Crystal  Space group  System  Theory  Remark  Result
AlGa₇O₁₂  P-1  Pm atom occupying a Ga lattice site (Pm_Ga), Wyckoff 2i, at 0.28 0.04 0.04 in direct coordinates  r2SCAN with HSE06 band edges  4f levels left out  (+/0) thermodynamic transition level above the valence band edge 0.83 eV; (+/0) thermodynamic transition level below the conduction band edge 3.55 eV
Li2GdScF8  I-4  -  r²SCAN  -  calculated smallest direct gap 6.71 eV
NbRh on AlN(000-1)  -  -  r²SCAN  -  interfacial energy γ 1.91 J/m2
Ni₂MnV  P4/mmm  -  r²SCAN  -  principal component of the electric field gradient at the vanadium site 1.07 ×10²¹ V/m²; V-site field-gradient asymmetry parameter 0.00; absolute value of the nuclear quadrupole coupling constant of vanadium 1.34 MHz; V NQR frequency ν_NQR (highest line) 0.288 MHz; principal component of the electric field gradient at the manganese site -0.82 ×10²¹ V/m²; Mn-site field-gradient asymmetry parameter 0.00
SnAgSe₂  R-3m  -  r2SCAN+rVV10, at 300 K with vibrations  -  phonon-corrected volume V at room temperature from the r2SCAN meta-GGA 23.06 Å^3/atom
Mo₃P on InP(110)  -  -  r2SCAN with HSE06 band edges  this method failed its lab check  Schottky barrier to the conduction band 0.33 eV; Schottky barrier to the valence band 1.01 eV
Ca₇Ba₃  C2/m  -  r²SCAN  -  hull distance 31 meV per atom; atomisation energy per atom 2.04 eV per atom; crystallographic density Dx 2.34 g cm⁻³
TiSnS3  Pnma  electrons  r2SCAN + SOC  The undoped crystal's own electrons and holes change the coefficient by 10 μV/K or more up to 10¹⁹ per cm³ at 600 K and up to 10²⁰ at 900 K, and the second set's often at heavier doping and lower temperature too. Those values, of which some even have their sign reversed, hang on the gap, and on giving electrons and holes the same relaxation time. r2SCAN usually makes a gap too narrow. HSE06 gives these bands a gap of 0.82 eV  Seebeck coefficient α for a doping density of 1e+18/cm³ at 900 K 44 μV/K; Seebeck coefficient α for a doping density of 1e+19/cm³ at 900 K -9 μV/K; Seebeck coefficient α for a doping density of 1e+20/cm³ at 900 K -273 μV/K; Seebeck coefficient α for a doping density of 1e+21/cm³ at 900 K -170 μV/K
Al₄InSb₅  I-4m2  -2.4% biaxial strain in (001), no Poisson relaxation  HSE03  -  calculated band-gap energy 1.39 eV
PbO-type FeTe  -  -  BLYP  it relaxed far from the starting structure; in its own antiferromagnetic order  net magnetic moment μ 0.00 μB/atom
InP  -  H-Si pair (Hᵢ–Si_In)  HSE  -  (2+/0) thermodynamic transition level above the valence band edge 0.77 eV; (2+/0) thermodynamic transition level below the conduction band edge 0.58 eV
IrIn₈O₈  Fm-3m  -  r²SCAN  -  volume 15.9 Å^3/atom